First-principles data

[PBEsol+DMFT] Nb2AlC MAX phase (P63/mmc): electronic specific heat coefficient = 4.532 mJ/(mol K²) [experiment: Sommerfeld coefficient = 6 mJ/(mol K²) (MAX phase, low-temperature heat capacity)]
[r2SCAN meta-GGA] W61Ni39 amorphous alloy (remark: a learned potential made the glass; some cells are partly ordered): phonon entropy S_ph (T = 300 K) = 4.20 k_B per atom, energy of zero-point motion = 30.0 meV per atom